PBEsol+DMFT gives ZrTiAs2Se2 (C2/m) a linear specific heat coefficient γ of 1.830 mJ/(mol K²).
r2SCAN meta-GGA predicts that ZrTiV4 (I-4m2) has an energy above the convex hull of 97 meV per atom, a cohesive energy Ec of 4.76 eV per atom, a Fermi-level density of states of 1.65 per eV per atom, an unrenormalized Sommerfeld coefficient γ0 of 23.34 mJ/(mol K²) and a density of 5.94 g/cm3.
r2SCAN meta-GGA gives tetragonal NiVHf2 (P4/mmm) an energy above the convex hull of 43 meV per atom, a cohesive energy Ec of 5.72 eV per atom, a Fermi-level density of states of 0.98 per eV per atom, an unrenormalized Sommerfeld coefficient γ0 of 9.28 mJ/(mol K²), a density of 11.31 g/cm3 and an E_form (SOC) of -0.216 eV per atom.
r2SCAN+U predicts that monoclinic Fe3P4O16 (P2_1/c) has an energy above the convex hull of 148 meV per atom, a Fermi-level density of states of 0.23 per eV per atom, an unrenormalized Sommerfeld coefficient γ0 of 12.7 mJ/(mol K²) and a density of 3.21 g/cm3.
r2SCAN meta-GGA gives CaMgAg4Al2 (R-3m) an energy above the convex hull of 87 meV per atom, a cohesive energy Ec of 2.98 eV per atom, a Fermi-level density of states of 0.34 per eV per atom, an unrenormalized Sommerfeld coefficient γ0 of 6.32 mJ/(mol K²) and a density of 6.00 g/cm3.
PBEsol+DMFT gives monoclinic Pd2Co5 (C2/m) a linear specific heat coefficient γ of 191.10 mJ/(mol K²).
self-consistent phonons (a learned potential corrected by r2SCAN, on DFT's structure as the potential relaxed it when warm) predicts that tetragonal Ag4AsSe4I (I-4) (temperature: 600) has a lowest static phonon frequency in the supercell at 600 K (SCPH, r2SCAN-corrected potential) of 16 cm^-1, a SCPH static frequency of the lowest cell-doubling phonon at 600 K with an r2SCAN-corrected MLIP of 19 cm^-1, a static SCPH frequency of the lowest zone-center optical mode at 600 K using an r2SCAN-corrected MLIP of 24 cm^-1, an anharmonicity measure σ at 600 K from SCPH with an r2SCAN-corrected potential of 0.5, a vibrational contribution to the free energy at 600 K by SCPH with an interatomic potential corrected to the r2SCAN level of -239.3 meV per atom and a S_vib (600 K, SCPH, r2SCAN-corrected MLIP) of 634 J/(mol K).
r2SCAN+rVV10 gives amorphous (ZnO)0.82(In2O3)0.093(SnO2)0.087 (remark: a learned potential made the glass) a phonon contribution to the entropy at 300 K of 2.80 k_B per atom and a ZPE of 58.4 meV per atom.
PBEsol+DMFT gives NbAsP (P4/nmm) (on the lattice of HfAsP) a linear specific heat coefficient γ of 3.471 mJ/(mol K²).
r2SCAN meta-GGA gives cubic AlPtGe (F-43m) an energy above the convex hull of 55 meV per atom, a cohesive energy Ec of 5.07 eV per atom, a Fermi-level density of states of 0.34 per eV per atom, an unrenormalized Sommerfeld coefficient γ0 of 2.43 mJ/(mol K²), a density of 9.40 g/cm3 and an E_form (SOC) of -0.680 eV per atom.
r2SCAN meta-GGA predicts that cubic BaB6 (Pm-3m) has a heat capacity at constant volume (50 K) of 11.2 J/(mol K), a heat capacity at constant volume (100 K) of 27.3 J/(mol K), a heat capacity at constant volume (200 K) of 62.3 J/(mol K), a heat capacity at constant volume (298 K) of 94.5 J/(mol K), a heat capacity at constant volume (600 K) of 144.2 J/(mol K) and a heat capacity at constant volume (1000 K) of 162.4 J/(mol K).
PBEsol+DMFT gives hexagonal GaNiTa (P-6m2) a linear specific heat coefficient γ of 7.086 mJ/(mol K²).